PBEsol run on La₂SrIn (space group P4/mmm) (remark: doubtful: the cell is unstable against strain in DFT) finished: second-order elastic constant C11 = 14.28 GPa, second-order elastic constant C12 = 60.55 GPa, second-order elastic constant C13 = 20.88 GPa, second-order elastic constant C33 = 15.87 GPa, second-order elastic constant C44 = 20.25 GPa
SevenNet-0 (machine-learned potential) run on CaB₂O₃F₂ (space group P31m), fixed SrB₂O₃F₂ cell finished: second-order elastic constant C11 = 170.9 GPa, second-order elastic constant C12 = 57.07 GPa, second-order elastic constant C13 = -8.96 GPa, second-order elastic constant C33 = 77.53 GPa, second-order elastic constant C44 = -38.21 GPa